Calculated properties

At the r2SCAN level, Ge on Ga's site next to Si on Ga's site in wurtzite GaN (space group P63mc) shows a complex binding energy (positive means attraction) for Ge_Ga[1+] + Si_Ga[1+] ⇌ (Ge_Ga–Si_Ga)[2+] of -0.53 eV.
According to r2SCAN+U+rVV10, TiKI₃ (space group P1) has a number of 3p electrons per potassium atom in filled states of 6.0, a centroid of the occupied K 3p PDOS (E_VBM = 0) of -14.32 eV, a number of 3d electrons per titanium atom in filled states of 2.7, a centroid of the occupied Ti 3d PDOS (E_VBM = 0) of -1.19 eV, a number of 5p electrons per iodine atom in filled states of 5.5 and a centroid of the occupied I 5p PDOS (E_VBM = 0) of -2.78 eV.
At the r2SCAN level, TaMn5Al4 (space group P4/mmm) shows a logarithmic volume derivative of the magnetic moment of 0.96 and an incompressibility K of 102 GPa.
According to HSE06 + spin-orbit coupling, electrons in Sr₃Te₂S (space group P3̄m1) has a Seebeck coefficient α for a doping density of 1e+18/cm³ at 600 K of -574 uV/K, a Seebeck coefficient α for a doping density of 1e+19/cm³ at 600 K of -377 uV/K, a Seebeck coefficient α for a doping density of 1e+20/cm³ at 600 K of -189 uV/K and a Seebeck coefficient α for a doping density of 1e+21/cm³ at 600 K of -56 uV/K.
At the HSE06 level, CsSrCO3F (space group P-6m2) (+1.5% biaxial strain in the (11-20) plane, other dimensions held) shows a calculated band gap of 5.95 eV.
At the r2SCAN level, KNpN2 (space group C2/m) (at 300 K) shows a median mean free path (MFP) of heat-conducting phonons of 25 nm, a median heat-carrier speed of 2.6 km/s and a median lifetime of heat-carrying phonons of 9.7 ps.
According to r2SCAN+rVV10, 2H-MoS₂ (space group P6₃/mmc) (calculated at 600 K) has a phonon frequency below which 50% of the heat is carried of 108 cm^-1 and a phonon frequency below which 90% of the heat is carried of 170 cm^-1.
At the BEEF-vdW level, ZnAg₂Sr₃ (space group P2/m) shows a calculated band gap of 0.00 eV.
At the r2SCAN level, Hf4Fe4Ge7 (space group I4/mmm) shows a logarithmic volume derivative of the magnetic moment of 1.73 and an incompressibility K of 140 GPa.
At the r2SCAN+U level, 8H-MnBaO₃ shows a hole effective mass mh* in the (001) plane of 3.5 m_0 and a mh* along c of 3.1 m_0.
According to r2SCAN with HSE06 band edges, Al_Be in ordered BeSe₀.₅S₀.₅ (space group I4̄2d) (under the most favorable growth conditions for the defect) has a midgap formation energy of 0.24 eV.
At the r2SCAN+rVV10 level, a HfSi(001) (Pnma)/NbO₂(101) (I4₁/a) junction (remark: this method failed a lab check: work of separation) shows an interfacial work of separation of 2.55 J/m^2.